Simulation summary

* La3NiIn5 in P-62m: r2SCAN G 34.9 GPa, elastic modulus 87.8 GPa, Poisson's ratio ν 0.26, mass density 7.30 g/cm^3, K 60.5 GPa, universal anisotropy index (5G_V/G_R + K_V/K_R − 6) 0.57
* tetragonal Ti5Te4 (110) on top of tetragonal Ta2B (101): r²SCAN+rVV10 interfacial work of separation 2.09 J m⁻², shortest distance across the interface 2.29 Å, ΔΦ (Ti5Te4 relative to Ta2B) 0.17 eV
* LiIn2S4 in Fd-3m: r2SCAN spin polarization of the current (negative for minority spin) -98 %, smallest principal value of the plasma frequency tensor 1.52 eV, largest plasma energy ħω_p along any direction 1.52 eV, resistivity × mean free path (ρλ) 43.8 10⁻¹⁶ Ω m², resistivity–mean free path product along the most favorable axis 43.8 10⁻¹⁶ Ω m², resistivity–mean free path product along the least favorable axis 43.8 10⁻¹⁶ Ω m²
* Ta2Nb3VAsP5 in Cm: r2SCAN ΔE_f -0.97 eV/atom
* ordered crystalline InGaZnO4 in P2/m, Mn diffusing interstitially, 3+ charge state, unpaired electrons: 4: HSE06 (remark: In r2SCAN a form with the displaced host atom further from the guest, or the host further rearranged, lies up to 0.1 eV below the lowest compact form) barrier to migration in the [0 1 0] direction 1.18 eV
* Ir2GeSb in Pmc21, 121Sb nuclear gamma resonance (NGR) spectrum: r2SCAN isomer shift (IS) at the Sb site relative to InSb 2.30 mm/s, signed quadrupole coupling constant (QCC) of Sb 4.22 mm/s, zz component of the Sb electric-field-gradient tensor in its principal axis system -9.62 ×10²¹ V/m², η_Q(Sb) 0.91
* hexagonal Co (0001) on top of cubic InP (110): r²SCAN+rVV10 shortest distance across the interface 2.28 Å, dipole potential step across the interface 0.868 eV
* Sr2Ga3Ge4 in Cmce: r2SCAN volume per atom 21.6 Å³ per atom
* Li2AgGa3O6 in C2/m: PBEsol static relative permittivity 30.8
* Gd7LuO12 in I212121: r²SCAN and HSE06 maximum longitudinal piezoelectric stress coefficient 0.00 C/m2, maximum longitudinal piezoelectric coefficient d_33* 0.0 pC/N, maximum shear piezoelectric coefficient d 0.2 pC/N, hydrostatic d coefficient magnitude 0.0 pC/N, maximum longitudinal piezoelectric voltage coefficient 0.2 mV m/N, largest squared thickness coupling factor 0.0 %
* BiSbTe2O7 in C2: r2SCAN directionally averaged hole effective mass (harmonic mean) 1.661 m_e
* CoGa2TiO6 in R3: r²SCAN+U site-averaged Co spin moment (incl. induced contributions) 3 Bohr magnetons